Simulation summary

Within r2SCAN, Ca2PtZn4Ga3 (space group P-4m2) is found to have an unscreened plasma frequency of 5.25 eV, a √⟨v_F²⟩ of 6.89 ×10⁵ m/s, a figure of merit ρ_0λ of 13.3 ×10⁻¹⁶ Ω m², a lowest free-carrier plasma energy of 3.88 eV, a maximum plasma energy ħω_p of 5.81 eV and a resistivity scaling figure of merit ρλ for the best axis of 11.0 ×10⁻¹⁶ Ω m².